Simulation summary

- orthorhombic InAl2N3 (Cmc21): r²SCAN calculated E_g of the non-polar reference phase 1.80 eV
- orthorhombic Ba2YGaS5 (Cmc21): r2SCAN+rVV10 calculated E_g of the non-polar reference phase 0.35 eV
- monoclinic Na2SiO2(OH)2·5H2O (P21): r2SCAN+rVV10 calculated E_g of the non-polar reference phase 4.42 eV